Zr3Pd2Al7 (R-3m) was studied in r2SCAN, where its V<sub>zz</sub>(Pd) equals 1.29 ×10²¹ V/m², its Pd quadrupolar asymmetry parameter η<sub>Q</sub> equals 0.00, its absolute value of the nuclear quadrupole coupling constant of palladium equals 20.6 MHz and its highest-frequency Pd NQR line equals 6.18 MHz.